{"formula": "Mn₂CoH₅", "sg": "I4mm, tetragonal", "xc": "DFT-r2SCAN", "cell volume (16 atoms) [Å³]": 118.6}
{"formula": "ScAu", "sg": "Pm-3m", "xc": "DFT-r2SCAN", "cell volume [Å³]": 38.85, "number of formula units Z": 1, "volume per atom [Å³]": 19.42}
{"formula": "LiZnPSe₄", "sg": "I4̄, tetragonal", "xc": "DFT (LDA)", "cell volume (14 atoms) [Å³]": 323.2}
{"formula": "SbSiTe₃", "sg": "R3̄, rhombohedral", "xc": "r²SCAN+rVV10", "cell volume (hexagonal axes, 30 atoms) [Å³]": 972.9, "volume per atom [Å³]": 32.43}
{"formula": "CaMgGa₂", "sg": "Fm3̄m, cubic", "xc": "DFT-r2SCAN", "cell volume (Z = 4) [Å³]": 338.1, "volume per atom [Å³]": 21.13}
{"formula": "WSSe", "sg": "P3̄m1, trigonal", "xc": "PBE+D3(BJ)", "cell volume [Å³]": 111.7, "number of atoms in the cell": 6, "volume per atom [Å³]": 18.61}
{"formula": "Zr₄SiC", "sg": "Imma, orthorhombic", "xc": "PET-OMAD-S (machine-learned potential)", "cell volume (24 atoms) [Å³]": 470.0}
{"formula": "PbSnTeSe", "sg": "P2₁/m, monoclinic", "xc": "DFT-PBEsol", "cell volume [Å³]": 237.4, "number of formula units Z": 2}
{"formula": "AlB3P4", "sg": "P-43m", "xc": "PET-OMat-S (machine-learned potential)", "cell volume [Å³]": 111.9, "number of atoms in the cell": 8}
{"formula": "Sc₄RhNi₂Ga", "sg": "R3̄m, rhombohedral", "xc": "DFT-r2SCAN", "cell volume (hexagonal axes) [Å³]": 402.3, "number of formula units Z": 3}
{"formula": "B2 silver bromide", "xc": "PET-MAD-S 1.6 (machine-learned potential)", "cell volume (2 atoms) [Å³]": 45.94, "volume per atom [Å³]": 22.97}
{"formula": "Ta5Pt3", "sg": "Cmmm", "xc": "optB88-vdW", "cell volume [Å³]": 272.5, "number of formula units Z": 2, "volume per atom [Å³]": 17.03}